DFT results

compound & symmetry & method & result \\
\hline
Hf$_{3}$Te$_{2}$ in bilayer form & - & r2SCAN+rVV10 & perpendicular interlayer spring constant per unit area (k$_{⊥}$) 59.7 GPa/nm; tangential stiffness 26.3 GPa/nm; spacing between the closest atomic planes of the two layers 3.085 Å \\
Mg$_{2}$RhIn$_{2}$ & No. 141 & r2SCAN meta-GGA & DOS at the Fermi level 0.42 per eV per atom \\